Simulation summary

NaCl-type terbium monoarsenide, conduction electrons; r2SCAN + SOC (remark: The undoped crystal's own electrons and holes change the coefficient by 10 μV/K or more up to 10²⁰ per cm³ at 300 K, up to 10²¹ at 600 K and up to 10²¹ at 900 K, and the second set's often at heavier doping and lower temperature too. Those values hang on the overlap, and on giving electrons and holes the same relaxation time. r2SCAN can close a real gap. In the DFT code and without spin-orbit coupling, HSE06 gives these bands no gap); S at carrier concentration 1e+18 cm⁻³ and T = 300 K: -7 μV K⁻¹; S at carrier concentration 1e+19 cm⁻³ and T = 300 K: -7 μV K⁻¹; S at carrier concentration 1e+20 cm⁻³ and T = 300 K: -9 μV K⁻¹; S at carrier concentration 1e+21 cm⁻³ and T = 300 K: -12 μV K⁻¹
Ba₃Ge₂O₈Sr (space group P3̄m1), conduction electrons; HSE06 + SOC; S at carrier concentration 1e+18 cm⁻³ and T = 300 K: -372 μV K⁻¹; S at carrier concentration 1e+19 cm⁻³ and T = 300 K: -184 μV K⁻¹; S at carrier concentration 1e+20 cm⁻³ and T = 300 K: -54 μV K⁻¹
n = 2 Ruddlesden–Popper Ba₃Hf₂S₇, hole carriers; r2SCAN + SOC (remark: The undoped crystal's own electrons and holes change the coefficient by 10 μV/K or more up to 10¹⁸ per cm³ at 900 K, and the second set's often at heavier doping and lower temperature too. Those values hang on the gap, and on giving electrons and holes the same relaxation time. r2SCAN usually makes a gap too narrow. HSE06 gives these bands a gap of 1.49 eV); S at carrier concentration 1e+18 cm⁻³ and T = 300 K: 566 μV K⁻¹; S at carrier concentration 1e+19 cm⁻³ and T = 300 K: 369 μV K⁻¹; S at carrier concentration 1e+20 cm⁻³ and T = 300 K: 186 μV K⁻¹; S at carrier concentration 1e+21 cm⁻³ and T = 300 K: 96 μV K⁻¹
BaBiNa (space group P6̄2m), hole carriers; HSE06 + SOC; S at carrier concentration 1e+18 cm⁻³ and T = 300 K: 341 μV K⁻¹; S at carrier concentration 1e+19 cm⁻³ and T = 300 K: 176 μV K⁻¹; S at carrier concentration 1e+20 cm⁻³ and T = 300 K: 79 μV K⁻¹; S at carrier concentration 1e+21 cm⁻³ and T = 300 K: 32 μV K⁻¹
InLiO₆Si₂ pyroxene, conduction electrons; HSE06 + SOC; S at carrier concentration 1e+18 cm⁻³ and T = 300 K: -395 μV K⁻¹; S at carrier concentration 1e+19 cm⁻³ and T = 300 K: -205 μV K⁻¹; S at carrier concentration 1e+20 cm⁻³ and T = 300 K: -65 μV K⁻¹
AsNaSr (space group P6̄2m), conduction electrons; r2SCAN + SOC; S at carrier concentration 1e+18 cm⁻³ and T = 300 K: -267 μV K⁻¹; S at carrier concentration 1e+19 cm⁻³ and T = 300 K: -105 μV K⁻¹; S at carrier concentration 1e+20 cm⁻³ and T = 300 K: -50 μV K⁻¹
silver(I) selenate (space group Fddd), conduction electrons; HSE06 + SOC; S at carrier concentration 1e+18 cm⁻³ and T = 300 K: -366 μV K⁻¹; S at carrier concentration 1e+19 cm⁻³ and T = 300 K: -179 μV K⁻¹; S at carrier concentration 1e+20 cm⁻³ and T = 300 K: -52 μV K⁻¹
cubic pyrochlore silver metaantimonate, hole carriers; r2SCAN + SOC (remark: The undoped crystal's own electrons and holes change the coefficient by 10 μV/K or more up to 10¹⁸ per cm³ at 600 K and up to 10¹⁹ at 900 K, and the second set's often at heavier doping and lower temperature too. Those values, of which some even have their sign reversed, hang on the gap, and on giving electrons and holes the same relaxation time. r2SCAN usually makes a gap too narrow. HSE06 gives these bands a gap of 2.00 eV; The holes are so heavy that they may hop rather than move in bands, which the calculation assumes); S at carrier concentration 1e+18 cm⁻³ and T = 300 K: 743 μV K⁻¹; S at carrier concentration 1e+19 cm⁻³ and T = 300 K: 545 μV K⁻¹; S at carrier concentration 1e+20 cm⁻³ and T = 300 K: 353 μV K⁻¹; S at carrier concentration 1e+21 cm⁻³ and T = 300 K: 196 μV K⁻¹
HfN₂Zn (space group I4̄2d), hole carriers; HSE06 + SOC; S at carrier concentration 1e+18 cm⁻³ and T = 300 K: 717 μV K⁻¹; S at carrier concentration 1e+19 cm⁻³ and T = 300 K: 519 μV K⁻¹; S at carrier concentration 1e+20 cm⁻³ and T = 300 K: 324 μV K⁻¹; S at carrier concentration 1e+21 cm⁻³ and T = 300 K: 147 μV K⁻¹
Al₃LaO₆ (space group C2/c), conduction electrons; r2SCAN + SOC; S at carrier concentration 1e+18 cm⁻³ and T = 300 K: -399 μV K⁻¹; S at carrier concentration 1e+19 cm⁻³ and T = 300 K: -209 μV K⁻¹; S at carrier concentration 1e+20 cm⁻³ and T = 300 K: -66 μV K⁻¹
AgBiS2 (space group R-3m), electrons; r2SCAN + SOC (remark: The undoped crystal's own electrons and holes change the coefficient by 10 μV/K or more up to 10¹⁹ per cm³ at 600 K and up to 10²⁰ at 900 K, and the second set's often at heavier doping and lower temperature too. Those values, of which some even have their sign reversed, hang on the gap, and on giving electrons and holes the same relaxation time. r2SCAN usually makes a gap too narrow. HSE06 gives these bands a gap of 0.67 eV); S at carrier concentration 1e+18 cm⁻³ and T = 300 K: -402 μV K⁻¹; S at carrier concentration 1e+19 cm⁻³ and T = 300 K: -224 μV K⁻¹; S at carrier concentration 1e+20 cm⁻³ and T = 300 K: -87 μV K⁻¹; S at carrier concentration 1e+21 cm⁻³ and T = 300 K: -34 μV K⁻¹
γ-calcium orthosilicate (space group Pnma), conduction electrons; HSE06 + SOC; S at carrier concentration 1e+18 cm⁻³ and T = 300 K: -417 μV K⁻¹; S at carrier concentration 1e+19 cm⁻³ and T = 300 K: -225 μV K⁻¹; S at carrier concentration 1e+20 cm⁻³ and T = 300 K: -74 μV K⁻¹
hexagonal hafnium diboride, hole carriers; r2SCAN + SOC (remark: The undoped crystal's own electrons and holes change the coefficient by 10 μV/K or more up to 10²¹ per cm³ at 300 K, up to 10²¹ at 600 K and up to 10²¹ at 900 K, and the second set's often at heavier doping and lower temperature too. Those values, of which some even have their sign reversed, hang on the overlap, and on giving electrons and holes the same relaxation time. r2SCAN can close a real gap. HSE06 gives these bands no gap); S at carrier concentration 1e+18 cm⁻³ and T = 300 K: -11 μV K⁻¹; S at carrier concentration 1e+19 cm⁻³ and T = 300 K: -11 μV K⁻¹; S at carrier concentration 1e+20 cm⁻³ and T = 300 K: -11 μV K⁻¹; S at carrier concentration 1e+21 cm⁻³ and T = 300 K: -14 μV K⁻¹
BaLaAgSeS2 (space group Cmcm), holes; r2SCAN + SOC; S at carrier concentration 1e+18 cm⁻³ and T = 300 K: 503 μV K⁻¹; S at carrier concentration 1e+19 cm⁻³ and T = 300 K: 311 μV K⁻¹; S at carrier concentration 1e+20 cm⁻³ and T = 300 K: 157 μV K⁻¹; S at carrier concentration 1e+21 cm⁻³ and T = 300 K: 61 μV K⁻¹
As₂Ga₅PS₃ (space group Pmm2), conduction electrons; HSE06 + SOC; S at carrier concentration 1e+18 cm⁻³ and T = 300 K: -306 μV K⁻¹; S at carrier concentration 1e+19 cm⁻³ and T = 300 K: -149 μV K⁻¹; S at carrier concentration 1e+20 cm⁻³ and T = 300 K: -57 μV K⁻¹
monoclinic scandium(III) oxide, hole carriers; HSE06 + SOC; S at carrier concentration 1e+18 cm⁻³ and T = 300 K: 593 μV K⁻¹; S at carrier concentration 1e+19 cm⁻³ and T = 300 K: 396 μV K⁻¹; S at carrier concentration 1e+20 cm⁻³ and T = 300 K: 214 μV K⁻¹; S at carrier concentration 1e+21 cm⁻³ and T = 300 K: 94 μV K⁻¹